DFT results

r2SCAN meta-GGA predicts that rhombohedral Ge₂HgLi₄Pt [R3m, rhombohedral] has a net moment per formula unit of 0.00 μB.

r2SCAN+rVV10 gives rhombohedral Ba₄O₆Pt [R-3c, rhombohedral] a net moment per formula unit of 0.00 μB.

r2SCAN meta-GGA gives Ca4Al2Si2O11 [C2] a net moment per formula unit of 0.00 μB.

r2SCAN meta-GGA gives tetragonal InO₄V [I4₁/amd, tetragonal] a net moment per formula unit of 0.00 μB.

r2SCAN meta-GGA gives tetragonal Ir₂MgO₆ [P4₂/mnm, tetragonal] a net moment per formula unit of 0.00 μB.

r2SCANh predicts that orthorhombic Ca₂Ge [Pnma, orthorhombic] has a net moment per formula unit of 0.00 μB.

r2SCAN+U predicts that rhombohedral FeMg₂MoO₆ [R3, rhombohedral] has a net moment per formula unit of 4.0 μB.

r2SCAN meta-GGA gives triclinic B₂Mg₂O₅ a net moment per formula unit of 0.00 μB.

r2SCAN meta-GGA predicts that cubic Co₇Mn [Fm-3m, cubic] has a net moment per formula unit of 15.98 μB.

rSCAN gives tetragonal Al₃CoMn₂ [P4/mmm, tetragonal] (remark: other calculations of this phase find no net moment) a net moment per formula unit of 4.95 μB.

r2SCAN+rVV10 gives monoclinic O₇Pb₂Ta₂ [C2, monoclinic] a net moment per formula unit of 0.00 μB.

DFT (PBEsol) gives Pd2Pt3Ni3 [Pmmm] a net moment per formula unit of 3.41 μB.

PBE+D3(BJ) predicts that hexagonal MoS₈VW₂ [P-6m2, hexagonal] (remark: another spin order may be lower) has a net moment per formula unit of 0.78 μB.

r2SCAN+rVV10 predicts that rhombohedral K₄Np₃PuSe₈ [R-3m, rhombohedral] has a net moment per formula unit of 17.00 μB.

r2SCAN meta-GGA predicts that tau-AlMn has a net moment per formula unit of 0.00 μB.

r2SCANh gives triclinic Cd₃Mg₈PbS₁₂ [P1, triclinic] a net moment per formula unit of 0.00 μB.

r2SCAN meta-GGA predicts that orthorhombic FeLaSi₂ [Cmcm, orthorhombic] has a net moment per formula unit of 0.00 μB.

DFT (PBEsol) gives trigonal CaGe₂Mn₂Sc [P-3m1, trigonal] (remark: another spin order may be lower) a net moment per formula unit of 6.24 μB.

DFT-LDA predicts that MgMn2Se2Te [Imm2] (remark: not the ground state) has a net moment per formula unit of 10.00 μB.

rev-vdW-DF2 gives rhombohedral Cu₂NiO₂ [R-3m, rhombohedral] (remark: another spin order may be lower) a net moment per formula unit of 1.01 μB.

r2SCAN meta-GGA gives orthorhombic AlNbTa₆ [Pmm2, orthorhombic] a net moment per formula unit of 0.00 μB.

HSE06 hybrid DFT gives cubic CrGaMn₂ [Fm-3m, cubic] (remark: doubtful) a net moment per formula unit of 4.30 μB.

AM05 gives rhombohedral CrLa₂MgO₆ [R-3, rhombohedral] (remark: another spin order may be lower) a net moment per formula unit of 2.0 μB.

r2SCAN meta-GGA predicts that monoclinic Ag₃AlLa₃ [C2/m, monoclinic] has a net moment per formula unit of 0.74 μB.